Calculated properties

formula; space group; theory; Ti 3d orbital occupancy per atom; titanium 3d band centre (filled states only, Fermi level at zero) [eV]; Ta 5d orbital occupancy per atom; tantalum 5d band centre (filled states only, Fermi level at zero) [eV]; Nb 4d orbital occupancy per atom; niobium 4d band centre (filled states only, Fermi level at zero) [eV]
Ti5Ta2Nb; Fmm2; DFT (r2SCAN); 2.9; -1.33; 4.2; -1.67; 4.5; -1.72